Simulation summary

Crystal & Symmetry & Theory & Result \\
\hline
AsO$_{12}$Y$_6$ & R$\bar{3}$, no. 148 & r²SCAN & rms displacement along one axis at 298 K (Y) 0.075 Å; rms displacement along one axis at 298 K (As) 0.061 Å; rms displacement along one axis at 298 K (O) 0.082 Å \\
AsPd$_5$Tl & P4/mmm, no. 123 & r²SCAN & rms displacement along one axis at 298 K (Pd) 0.084 Å; rms displacement along one axis at 298 K (Tl) 0.082 Å; rms displacement along one axis at 298 K (As) 0.075 Å \\
antiperovskite CSc$_3$Sn & - & r²SCAN & rms displacement along one axis at 298 K (Sc) 0.072 Å; rms displacement along one axis at 298 K (Sn) 0.073 Å; rms displacement along one axis at 298 K (C) 0.067 Å \\
6R-lead iodide & R$\bar{3}$m, no. 166 & r2SCAN+rVV10 & rms displacement along one axis at 298 K (Pb) 0.175 Å; rms displacement along one axis at 298 K (I) 0.177 Å \\
BaGa$_4$O$_{12}$Sb$_2$ & I4/m, no. 87 & r²SCAN & rms displacement along one axis at 298 K (Ba) 0.106 Å; rms displacement along one axis at 298 K (Ga) 0.064 Å; rms displacement along one axis at 298 K (Sb) 0.056 Å; rms displacement along one axis at 298 K (O) 0.075 Å \\
BiCu$_2$O$_2$S$_2$Y & P4mm, no. 99 & r²SCAN & rms displacement along one axis at 298 K (Y) 0.079 Å; rms displacement along one axis at 298 K (Bi) 0.081 Å; rms displacement along one axis at 298 K (Cu) 0.143 Å; rms displacement along one axis at 298 K (O) 0.081 Å; rms displacement along one axis at 298 K (S) 0.095 Å \\
CuMnO$_8$P$_2$ & P2$_1$/m, no. 11 & r2SCAN+U & rms displacement along one axis at 298 K (Cu) 0.085 Å; rms displacement along one axis at 298 K (Mn) 0.093 Å; rms displacement along one axis at 298 K (P) 0.078 Å; rms displacement along one axis at 298 K (O) 0.103 Å \\
B$_6$Ge$_2$O$_{16}$Sr$_3$ & P$\bar{1}$, no. 2 & r²SCAN & rms displacement along one axis at 298 K (Sr) 0.085 Å; rms displacement along one axis at 298 K (Ge) 0.066 Å; rms displacement along one axis at 298 K (B) 0.073 Å; rms displacement along one axis at 298 K (O) 0.087 Å \\